Simulation summary

tavorite-type LiCo(SO<sub>4</sub>)F / r2SCAN+U / calculated minimum direct energy gap: 3.76 eV